Cs2NaSbF6 in R3m was studied in HSE06, where its computed least direct gap equals 4.78 eV.
Within r²SCAN+rVV10, MgBr2 in Ibam (ISPIN = 1) is found to have a computed least direct gap of 4.80 eV. Measurements on MgBr2 (P-3m1) find a band gap of 8.2 eV.